Calculated properties

Ba2Mn2SbAs3 [Imm2]; DFT (r2SCAN); volume 26.9 Å³ per atom
NbGaSi [P3212]; DFT (r2SCAN); volume 15.6 Å³ per atom